tetragonal BiMgNa (#129) | r2SCAN+rVV10 | unit cell volume 170.6 Å³ | number of atoms in the cell 6
rhombohedral BiIn2Te (#166) | DFT (PBEsol) | unit cell volume (hexagonal axes) 353.3 Å³ | number of atoms in the cell 12